DFT results

| Crystal | Symmetry | Method | Result |
|---|---|---|---|
| Sr2ZnBiN | P2_1/m | r2SCAN+rVV10 | C11 92.3 GPa; C12 27.7 GPa; C13 27.0 GPa; C22 117 GPa; C23 24.5 GPa; C33 74.0 GPa |
| Mn13Fe2 | P-1 | DFT (r2SCAN) | C11 194 GPa; C12 54.0 GPa; C13 4.5 GPa; C22 138 GPa; C23 63.0 GPa; C33 185 GPa |
| LaTi3O7 | P2_1/m | r2SCAN+U | C44 75.0 GPa; C55 71.3 GPa; C66 80.0 GPa; C15 13.9 GPa; C25 -12.3 GPa; C35 5.2 GPa |
| Nb4BSe5 | C2/m | DFT (r2SCAN) | C11 131 GPa; C12 21.6 GPa; C13 23.7 GPa; C22 203 GPa; C23 53.0 GPa; C33 152 GPa |
| Ba6RhPtAu2 | R3 | DFT (r2SCAN) | C11 35.6 GPa; C12 19.9 GPa; C13 19.7 GPa; C33 36.3 GPa; C44 11.7 GPa; C14 -0.6 GPa |
| Sc4Pd2AgGa | R-3m | DFT (r2SCAN) | C11 160 GPa; C12 80.9 GPa; C13 71.8 GPa; C33 164 GPa; C44 35.2 GPa; C14 -10.8 GPa |
| NdCrO3 | Pnma | r2SCAN+U | C11 268 GPa; C12 108 GPa; C13 161 GPa; C22 357 GPa; C23 131 GPa; C33 327 GPa |
| NdGeSi | Imma | DFT (r2SCAN) | C11 116 GPa; C12 53.5 GPa; C13 64.3 GPa; C22 114 GPa; C23 62.2 GPa; C33 105 GPa |
| Mg2PdIn | P4/mmm | DFT (r2SCAN) | C11 110 GPa; C12 35.2 GPa; C13 57.1 GPa; C33 72.4 GPa; C44 38.2 GPa; C66 43.8 GPa |
| NbNi2Si2 | I4/mmm | DFT (r2SCAN) | C11 294 GPa; C12 158 GPa; C13 160 GPa; C33 336 GPa; C44 93.4 GPa; C66 135 GPa |
| ZnBeSe2 | Cm | DFT (r2SCAN) | C46 9.8 GPa |
| Sr3Pt4In2 | C2/m | DFT (r2SCAN) | C44 34.4 GPa; C55 22.1 GPa; C66 24.5 GPa; C15 0.3 GPa; C25 8.5 GPa; C35 6.6 GPa |